formula; space group; method; result
ordered Pd3Ga0.75Al0.25; P4/mmm; r2SCAN; formation energy per atom -0.48 eV per atom
PtRu4Hf; F-43m; r2SCAN; wavenumber of the lowest-lying optical phonon at the Brillouin zone centre (negative if imaginary) -80.62 cm-1
cubic V3Si (110)/orthorhombic Cu3Al (100) stack; -; r2SCAN+rVV10; "work of separation W_sep 3.76 J m-2; minimum distance across the interface d_min 2.42 Å; contact potential difference -1.10 eV"
Li7CmO6; P1; r2SCAN; "NV (300 K) 9.6e+19 per cm³; spacing between the uppermost valence band and the next one of like spin 0.70 eV; ΔE to VB top of opposite spin 1.07 eV"
Pt3GdGe; P4mm; PBEsol+U; mean atomic volume 18.4 Å³/atom
ordered IrGa0.5Al0.5; P4/mmm; r2SCAN; "bare intraband plasma frequency ħω_p 4.61 eV; minimum unscreened ħω_p over polarizations 4.33 eV; energy of the lowest plasmon mode 20.10 eV; total solar absorptance of an opaque surface 49 %; luminous transmittance of a 10 nm thick film 31 %; spectral width of the hyperbolic regime 0.00 eV"
Sn4Cu3CaO12; Im-3; r2SCAN; electron effective mass m* 8.20 m₀
SnIn2MgAs4; I-42m; r2SCAN+rVV10; "modulus of rigidity 26 GPa; modulus of elasticity 69 GPa"